Calculated properties

BaBi2O4S2 (space group #5) was studied in LDA, where its unit cell volume equals 352.3 Å³ and its number of formula units Z equals 2.

CaF6HgSr (space group #44) was studied in r2SCAN, where its cell volume equals 263.0 Å³ and its number of formula units Z equals 2.